Calculated properties

Q: What does r²SCAN+U+rVV10 give for K2NaVI6 (R-3)?
A: The V-projected spin moment magnitude from a calculation with spin-orbit coupling is 2.02 μB and the total spin magnetization with SOC is 2.01 μB per formula unit.

Task: estimate the r²SCAN result for PuPbO₄ (Pbcm, orthorhombic).
Answer: Pu-projected spin moment magnitude from a calculation with spin-orbit coupling 1.71 μB and total spin magnetization with SOC 1.88 μB per formula unit

Q: What does r²SCAN give for cubic C$_{12}$Cr$_{8}$La$_{21}$Sb$_{7}$ (Fm$\bar{3}$m)?
A: The Cr-projected spin moment magnitude from a calculation with spin-orbit coupling is 1.18 μB and the total spin magnetization with SOC is 1.48 μB per formula unit.

Task: estimate the r²SCAN+rVV10 result for trigonal lanthanum cerium platinum antimonide LaCePt$_{2}$Sb$_{2}$ (P3m1).
Answer: Ce-projected spin moment magnitude from a calculation with spin-orbit coupling 0.97 μB and total spin magnetization with SOC 1.03 μB per formula unit

Task: estimate the r²SCAN+U result for tetragonal FeO$_{6}$SbSr$_{2}$ (I4/m).
Answer: Fe-projected spin moment magnitude from a calculation with spin-orbit coupling 4.01 μB

Task: estimate the r²SCAN+U+rVV10 result for monoclinic Cl$_{2}$CrH$_{12}$IN$_{4}$ (C2/m).
Answer: Cr-projected spin moment magnitude from a calculation with spin-orbit coupling 2.54 μB

Task: estimate the r²SCAN result for PuCe₄N₅ (I4/mmm, tetragonal).
Answer: Ce-projected spin moment magnitude from a calculation with spin-orbit coupling 0.54 μB, Pu-projected spin moment magnitude from a calculation with spin-orbit coupling 4.15 μB and total spin magnetization with SOC 7.22 μB per formula unit

Task: estimate the r²SCAN result for In6ReO12 (R-3).
Answer: Re-projected spin moment magnitude from a calculation with spin-orbit coupling 0.39 μB

Task: estimate the r²SCAN+U result for monoclinic Ag$_{2}$Ni$_{2}$O$_{6}$Te (C2/m).
Answer: Ni-projected spin moment magnitude from a calculation with spin-orbit coupling 1.68 μB

Q: What does r²SCAN+rVV10 give for orthorhombic nickel vanadium telluride NiVTe$_{2}$ (Pmna)?
A: The V-projected spin moment magnitude from a calculation with spin-orbit coupling is 1.73 μB.

Task: estimate the r²SCAN+U result for Cs2CuPuBr6 (C2/m).
Answer: Pu-projected spin moment magnitude from a calculation with spin-orbit coupling 4.64 μB and total spin magnetization with SOC 4.86 μB per formula unit

Task: estimate the r²SCAN result for Co2Pt (Pnma).
Answer: Co-projected spin moment magnitude from a calculation with spin-orbit coupling 2.09 μB, Pt-projected spin moment magnitude from a calculation with spin-orbit coupling 0.35 μB and total spin magnetization with SOC 4.26 μB per formula unit

Task: estimate the r²SCAN+U+rVV10 result for LiTl2MoCl6 (R-3m).
Answer: Mo-projected spin moment magnitude from a calculation with spin-orbit coupling 2.11 μB

Task: estimate the r²SCAN result for tetragonal CoFeIr$_{2}$Ta$_{2}$Zn$_{2}$ (P$\bar{4}$m2).
Answer: Fe-projected spin moment magnitude from a calculation with spin-orbit coupling 2.09 μB and Co-projected spin moment magnitude from a calculation with spin-orbit coupling 1.47 μB

Q: What does r²SCAN give for tetragonal Co-Cu-Sn compound CoCuSn$_{4}$ (P4/mmm)?
A: The Co-projected spin moment magnitude from a calculation with spin-orbit coupling is 0.78 μB.

Q: What does r²SCAN+rVV10 give for monoclinic cesium indium plutonium bromide Cs$_{3}$InPu$_{2}$Br$_{9}$ (C2/m)?
A: The Pu-projected spin moment magnitude from a calculation with spin-orbit coupling is 4.98 μB and the total spin magnetization with SOC is 10.72 μB per formula unit.